Computed values

At the r2SCAN level, ScHf2Sn2 [P4/mbm] shows a net spin magnetic moment including spin–orbit interaction of 0.42 μB per formula unit.
At the LAK level, Pd₂AuIn [P4/mmm, no. 123] shows a density of states within about 0.2 eV of the Fermi energy of 0.174 states/eV per atom.
According to r2SCAN+U, MgNi₂O₄ [Pbcm, no. 57] has a density of electronic states at εF of 0.014 per eV per atom.
According to PBEsol, Ba₂AlSbO₆ [Fm3̄m, no. 225] (fixed Sr₂AlSbO₆ cell) has a mean nearest-neighbour (NN) spacing of 2.084 angstrom and an average nearest-neighbor distance at the 12-coordinate Ba site of 2.749 angstrom.
At the r2SCAN level, TaMoNi₆ [Pmm2, no. 25] shows an average Bader charge of Ta of 1.37 e, an average Bader charge of Mo of 0.79 e and an average Bader charge of Ni of -0.36 e.
At the r2SCAN level, Y₃Pt₂AgIn₃ [P6̄2m, no. 189] shows a distance between the nearest silver and indium atoms of 2.81 angstrom, a distance between the nearest platinum and indium atoms of 2.89 angstrom and a distance between the nearest yttrium and platinum atoms of 3.02 angstrom.
At the r2SCAN level, Hf4MnZn3 [P4/mmm] shows a distance between the nearest hafnium and manganese atoms of 2.73 angstrom and a distance between the nearest hafnium and zinc atoms of 2.83 angstrom.
According to a learned potential, at 300 K with vibrations, on a structure that the potential relaxed and DFT didn't, Sc₂GeS₅ [P1̄, no. 2] has a volume at 300 K from a machine-learned potential including vibrational effects of 21.31 Å³/atom.
At the r2SCAN+rVV10 level, La₆Ge₂TeSe₃ [C2/m, no. 12] shows an ε2 at 3 eV excluding the intraband (Drude) term of 6.4 and an ε2 at 5 eV excluding the intraband (Drude) term of 8.6.
At the r2SCAN level, SrTiPt₂Zn [I4̄m2, no. 119] shows a Sr 4d PDOS at EF (states/eV/Sr atom) of 0.63, a Ti 3d PDOS at EF (states/eV/Ti atom) of 1.84, a Pt 5d PDOS at EF (states/eV/Pt atom) of 0.23 and a Zn 3d PDOS at EF (states/eV/Zn atom) of 0.008.
According to r2SCAN+U+rVV10, K₂MgVBr₆ [P2₁/c, no. 14] has a Curie point Tc of 3.1 K, a mean-field estimate of the ordering temperature of 4.0 K, a Weiss constant θ of 4.0 K, a magnon bandwidth W of 1.0 meV, a magnon stiffness of 6.0 meV Å² and an A_exch of 0.03 pJ/m.
At the HSE06 level, Ti₇NbC₄ [R3m, no. 160] shows a density of states within about 0.4 eV of the Fermi energy of 0.364 states/eV per atom, an isotropic shear modulus μ (Hill approximation) of 74.01 GPa, a VRH Young's modulus of 192.1 GPa, a second-order elastic constant C11 of 295.8 GPa, a second-order elastic constant C12 of 105.6 GPa and a second-order elastic constant C13 of 71.80 GPa.